Simulation summary

RbGeIO6 (space group P312) | HSE06 | computed bandgap energy: 4.61 eV